Simulation summary

At the r²SCAN level, hexagonal AlB2 [P6/mmm] shows a cell volume of 25.29 Å³ and a number of atoms in the cell of 3.
According to MS0, tetragonal TaTiSi [I4/mmm] has a unit cell volume (Z = 4) of 186.1 Å³ and a volume per atom of 15.50 Å³.
At the r²SCAN level, tetragonal Ti8N5 [P-4m2] shows a unit-cell volume (13 atoms) of 150.0 Å³.
At the r²SCAN level, orthorhombic Pb2SnS3 [Pmmn] shows a conventional cell volume of 316.9 Å³ and a number of atoms in the cell of 12.
At the r²SCAN level, Mn2CoAl2B2 [Cmmm] shows a conventional cell volume (Z = 2) of 141.8 Å³.
At the MS1 level, cubic HfRhAgSn [F-43m] shows a unit cell volume of 281.3 Å³, a number of formula units Z of 4 and a volume per atom of 17.58 Å³.
At the PET-OMAD-S+D3(BJ) (machine-learned potential) level, orthorhombic CTe2 [Pbcn] shows a volume of the conventional unit cell (12 atoms) of 296.7 Å³.
According to MACE-MPA-0 (machine-learned potential), monoclinic Sr2Pd2TeSeO12 [C2] has a unit cell volume of 512.2 Å³, a number of formula units Z of 2 and a volume per atom of 14.23 Å³.
At the N12 level, monoclinic Hg2Ge2Bi3As [C2] shows a unit cell volume (16 atoms) of 504.8 Å³ and a volume per atom of 31.55 Å³.
According to PET-OMat-S+D3(BJ) (machine-learned potential), monoclinic Al3GaSe2S2 [Pm] has a unit cell volume of 184.1 Å³, a number of formula units Z of 1 and a volume per atom of 23.01 Å³.
According to r²SCAN, triclinic Ho4Pt9Al24 [P-1] has a unit cell volume of 623.1 Å³ and a number of atoms in the cell of 37.
According to PBEsol, monoclinic HfZrSiGe [Pm] has a volume of the unit cell of 139.8 Å³ and a number of formula units Z of 2.